DFT results

## AgScS2 (R3m)
r2SCAN results
hole effective mass in the ab plane: 1.5 m0
hole effective mass along [001]: 0.49 m0

## Li3NdTm2Se6 (C2/m)
r2SCAN results
effective mass of holes along c*: 0.35 m0
hole mass along the a-axis: 1.9 m0
hole effective mass along b: 1.9 m0

## KLi2VO4 (I-42m)
r2SCAN results
hole effective mass in the ab plane: 3.9 m0
hole effective mass along [001]: 6.4 m0

## RbGdSiSe4 (P2_1)
r²SCAN+rVV10 results
hole effective mass along b: 0.34 m0
m* of holes at 6° from the a-axis: 4.6 m0
mh* (6° from c*): 12 m0

## Li6Ho(BO3)3 (P2_1/c)
r2SCAN results
hole effective mass along b: 1.2 m0
hole eff. mass (11° from bc-plane normal): 3.6 m0
hole effective mass mh* at 11° from [001]: 4.2 m0

## SrZrN2 (I-42d)
r2SCAN results
hole effective mass in the ab plane: 1.0 m0
hole effective mass along [001]: 4.1 m0

## RbTlGeS3 (C2/m)
r²SCAN+rVV10 results
hole effective mass along b: 0.60 m0
hole effective mass at 2° from [10−1]: 1.8 m0
mh* (21° from c*): 4.2 m0

## LiU3O8 (Amm2)
r²SCAN+U results
hole effective mass along [001]: 7.4 m0